DFT results

When TaN(10-11) [P-62m]/tetragonal WO3(001) is calculated with r2SCAN+rVV10, the shortest interfacial contact distance is 2.03 Å and the interface dipole is -1.92 eV.
We ran r2SCAN+rVV10 on hexagonal WN(10-10)/monoclinic As2Te3(100) and found that its shortest interfacial contact distance is 3.09 Å and its interface dipole is 0.31 eV.